Within PET-OMat-S (machine-learned potential), TaIrSi (F-43m) is found to have a volume of the unit cell of 210.9 Å³ and a number of formula units Z of 4.

Within r²SCAN+U, NaCoTaO4 (Pbcn) is found to have a volume of the unit cell of 334.0 Å³ and a number of atoms in the cell of 28.